Mn2CrBrCl5 in P1 by r²SCAN+U+rVV10 => density 3.30 g cm⁻³, energy relative to the most stable decomposition products 15 meV atom⁻¹